Computed values

crystal  space group  theory  volume of the conventional unit cell (hexagonal axes, 24 atoms) [Å³]
Sc4PtAu2Zn  R-3m  r2SCAN  450.7